Cd2MgS2Te [Imm2] | vdW-DF2 | cell volume (Z = 2): 361.1 Å³